{"formula": "ordered Zr0.5Ti0.5Sb0.5As0.5", "sg": "P-6m2", "xc": "r2SCAN", "mean Bader effective charge Q_B of Zr [e]": 1.54, "mean Bader effective charge Q_B of Ti [e]": 1.37, "mean Bader effective charge Q_B of Sb [e]": -1.22, "mean Bader effective charge Q_B of As [e]": -1.70}
{"formula": "Sn2AlPt7", "sg": "I4/mmm", "xc": "r2SCAN", "occupation n_5p per Sn atom": 2.6, "occupied Sn 5p band center relative to the Fermi level [eV]": -4.06}
{"formula": "ZrIrP", "sg": "Pnma", "xc": "r2SCAN", "density of states at the Fermi level [per eV per atom]": 0.13}
{"formula": "Nb6AcCl18", "sg": "R-3", "xc": "r2SCAN+rVV10", "convex hull distance ΔE_hull [meV per atom]": 29, "atomisation energy per atom [eV atom⁻¹]": 4.54, "crystallographic density D_x [g/cm3]": 3.61, "formation energy with SOC [eV atom⁻¹]": -1.814}
{"formula": "NH4BC4N4", "sg": "I4_1/a", "xc": "r2SCAN+rVV10 shifted to the HSE06 gap", "direct optical absorption onset E_onset at 1 μm⁻¹ [eV]": 7.81, "theoretical excess of the optical onset over the energy gap [eV]": 0.07, "direct optical absorption onset E_onset at 10 μm⁻¹ [eV]": 7.92, "optical absorption coefficient for vertical transitions at a wavelength of 589 nm [per μm]": 0.00, "theoretical maximum power conversion efficiency of a 0.5 μm thick solar cell from direct absorption [%]": 0.0}
{"formula": "Ba3In2O6", "sg": "I4/mmm", "case": "O 1s core level, reference: IrO2, in space group 136", "xc": "r2SCAN", "binding energy E_B (E_VBM = 0) [eV]": 527.75, "core-level shift (CLS) [eV]": -2.25, "core-level shift excluding final-state screening [eV]": -3.46, "core-hole screening contribution to the binding energy shift [eV]": 1.21}
{"formula": "Y3Sb2Se", "sg": "Immm", "xc": "r2SCAN", "formation energy per atom [eV atom⁻¹]": -1.64}
{"formula": "Tl2Pt3Sr", "sg": "P6/mmm", "xc": "optB88-vdW", "theoretical E_g [eV]": 0.00}
{"formula": "Zr2Se", "sg": "P6_3/mmc", "case": "under biaxial strain of +0.5% in the (11-20) plane", "xc": "r2SCAN", "lowest zone-center optical phonon frequency (negative if imaginary) [cm⁻¹]": 81.42}
{"formula": "Co0.78Nb0.15B0.07 metallic glass", "xc": "r2SCAN", "remark": "a learned potential made the glass", "harmonic phonon specific heat at 100 K [kJ/(kg K)]": 0.221, "harmonic phonon specific heat at 150 K [kJ/(kg K)]": 0.296, "harmonic phonon specific heat at 200 K [kJ/(kg K)]": 0.336, "harmonic phonon specific heat at 250 K [kJ/(kg K)]": 0.359, "harmonic phonon specific heat at 300 K [kJ/(kg K)]": 0.373, "harmonic phonon specific heat at 400 K [kJ/(kg K)]": 0.388}
{"formula": "cubic Ge (100) deposited on tetragonal Sr3Ti2O7 (001)", "xc": "r2SCAN+rVV10", "work per unit area to separate the interface into two free surfaces [J/m²]": 1.40, "d_min (film–substrate) [Å]": 1.98, "potential step due to the interface dipole [eV]": 3.44}
{"formula": "Au6PtCoMn", "sg": "Cm", "xc": "HSE06", "maximum local spin moment [μB]": 4.504}
{"formula": "Cr4MnAgS8", "sg": "F-43m", "case": "for T = 300 K", "xc": "r2SCAN", "size of cubic forces relative to harmonic forces in per cent for classical thermal motion": 18, "% of heat-carrying phonon scattering from 4ph processes": 6, "percentage of lattice thermal conductivity from wave-like tunnelling": 2}
{"formula": "IrRhCr2", "sg": "Pmm2", "xc": "r2SCAN", "remark": "metallic, and in good metals electrons carry most of the heat", "B/G": 1.74, "P-wave velocity V_P [km/s]": 5.40, "transverse speed of sound [km/s]": 3.08, "mean sound velocity v_m [km/s]": 3.42, "Debye temperature [K]": 428, "minimum lattice contribution to the thermal conductivity [W/m·K]": 1.1}
{"formula": "TaGe2", "sg": "P6222", "case": "(11-20) surface", "xc": "r2SCAN", "specific surface energy [J/m²]": 1.62}
{"formula": "TcCdO4Br", "sg": "C2/m", "xc": "r2SCAN shifted to the HSE06 gap", "direct optical absorption onset E_onset at 1 μm⁻¹ [eV]": 3.15, "theoretical excess of the optical onset over the energy gap [eV]": 0.31, "optical absorption coefficient for vertical transitions at a wavelength of 589 nm [per μm]": 0.00, "theoretical maximum power conversion efficiency of a 0.5 μm thick solar cell from direct absorption [%]": 3.7}
{"formula": "Li2CeCoH8", "sg": "P-3m1", "xc": "r2SCAN", "density of states effective mass for electrons [m_e]": 1.1, "N_C (300 K) [cm^-3]": 3.1e+19, "E(next same-spin CB) − E(lowest CB) [eV]": 0.30, "energy distance to the bottom of the conduction band of opposite spin [eV]": 0.05, "hole effective mass m_h* [m_e]": 31, "hole density-of-states effective mass [m_e]": 22}
{"formula": "CSi3", "sg": "C2/m", "xc": "PBEsol", "lowest zone-center optical phonon frequency (negative if imaginary) [cm⁻¹]": 104.9}
{"formula": "Pd6MnTe", "sg": "P4/mmm", "xc": "r2SCAN", "remark": "metallic, and in good metals electrons carry most of the heat", "B/G": 3.62, "P-wave velocity V_P [km/s]": 4.41, "transverse speed of sound [km/s]": 1.98, "mean sound velocity v_m [km/s]": 2.24, "Debye temperature [K]": 266, "minimum lattice contribution to the thermal conductivity [W/m·K]": 0.74}
{"formula": "VLiF6", "sg": "C2/m", "case": "ε_[001] = +1.2%, uniaxial", "xc": "PBEsol", "lowest zone-center optical phonon frequency (negative if imaginary) [cm⁻¹]": 10.63, "mean electronic dielectric constant ε_∞": 2.401, "directionally averaged long-wavelength refractive index": 1.550}
{"formula": "Mn15Cr2Zr2", "sg": "Cm", "xc": "r2SCAN", "formation energy per atom [eV atom⁻¹]": 0.03}
{"formula": "InY6Ge2Te3", "sg": "C2/m", "xc": "r2SCAN+rVV10", "formation energy per atom [eV atom⁻¹]": -1.27}
{"formula": "AuPt5", "sg": "P4/mmm", "case": "(110) surface plane, 3.9 Å thick", "xc": "HISS", "remark": "doubtful: it includes the strain energy of another functional's geometry", "specific surface energy [J/m²]": 1.98}
{"formula": "ordered CdGeAs0.5P1.5", "sg": "C2", "xc": "r2SCAN+rVV10", "crystallographic density D_x [g/cm3]": 4.89, "decomposition energy (negative if stable) [meV per atom]": 3, "atomisation energy per atom [eV atom⁻¹]": 3.21}